DFT results

[DFT (r2SCAN)] Y3PdIn5 (P-62m, hexagonal): unit cell volume (Z = 1) = 216.1 Å³
[DFT (r2SCAN)] tin carbide (SnC) (P63mc, hexagonal): volume of the unit cell (Z = 4) = 128.7 Å³, volume per atom = 16.09 Å³
[DFT (r2SCAN)] Li2Ag2GeS4 (Ccce, orthorhombic): unit cell volume = 842.0 Å³, number of atoms in the cell = 36
[DFT (r2SCAN)] Sr2LaIrO6 (R-3, rhombohedral): conventional cell volume (hexagonal axes) = 444.3 Å³, number of atoms in the cell = 30
[DFT (LDA)] LiTlBr2 (Cmcm, orthorhombic): unit cell volume = 430.8 Å³, number of atoms in the cell = 16
[DFT (r2SCAN)] Ca2AgF6 (P-1): unit cell volume (Z = 1) = 122.4 Å³
[DFT (LDA)] Zn6Te5S (P31m, trigonal): unit cell volume = 313.9 Å³, number of atoms in the cell = 12
[DFT (PBEsol)] ordered NiGe0.5Si0.5 (Pmn21, orthorhombic): unit cell volume = 99.74 Å³, number of atoms in the cell = 8
[DFT (PBE)] Nd2Fe2Pb (P4/mbm, tetragonal): conventional cell volume = 232.2 Å³, number of atoms in the cell = 10
[DFT (LDA)] Na5Mg (P-62m): unit cell volume = 184.0 Å³, number of atoms in the cell = 6
[DFT (r2SCAN)] ScAgZrS4 (Imma): unit cell volume = 618.7 Å³, number of formula units Z = 4
[DFT (PBEsol)] SrCu (R-3m): unit cell volume (hexagonal axes, 12 atoms) = 359.1 Å³